Calculated properties

Sc2Cu2Zn3 (C2/m), (20-1) surface, ending in Zn over Cu
functional: r2SCAN
work function φ: 4.00 eV